At the DFT-HSE06 level, trigonal Nb3Ta2TiN6 (P3m1) shows a cell volume V of 125.9 Å³ and a number of formula units Z of 1.
According to DFT-PBE, orthorhombic AuKSe (Cmcm) has a volume of the conventional unit cell of 389.0 Å³ and a number of formula units Z of 4.